Simulation summary

We ran r²SCAN+SOC on CuGeP₂ (#122) and found that its N(E) within ~0.2 eV of EF is 0.491 states/eV per atom.